Calculated properties

| crystal | symmetry | method | result |
|---|---|---|---|
| Tc₂SbO₆ | No. 15 | r²SCAN | cell volume (Z = 4) 432.7 Å³ |
| SrTeO₄ | No. 60 | r²SCAN | volume of the conventional unit cell (24 atoms) 370.3 Å³ |
| Ba₃SrGe₂O₈ | No. 38 | PET-OMat-S (machine-learned potential) | unit cell volume 421.6 Å³; number of formula units Z 2 |
| SiSn | No. 156 | GFN1-xTB (tight binding) | cell volume V 218.6 Å³; number of formula units Z 4 |